First-principles data

Formula, Functional, Remark, CBM of ZnTe relative to CdS [eV]
ZnTe(110)/cubic CdS(110) interface, HSE06, this method missed its lab check, 1.29